KCuCl2 [R-3m] | r2SCAN+rVV10 | in-plane (ab) hole effective mass: 26 m₀ | c-axis hole mass m$_h$,c: 6.9 m₀
Li$_2$AgRuF$_8$ [Cmmm] | r2SCAN | c-axis hole mass m$_h$,c: 0.38 m₀
K$_2$RaBr$_6$ [P$\bar{1}$] | r2SCAN+rVV10 | m$_h$ at 3° to [100]: 1.6 m₀ | hole effective mass at 18° from the b axis: 14 m₀ | hole effective mass at 14° from the normal to the ab plane: 38 m₀
FrK(ClO$_4$)$_2$ [R$\bar{3}$m] | r2SCAN | in-plane (ab) hole effective mass: 25 m₀ | c-axis hole mass m$_h$,c: 21 m₀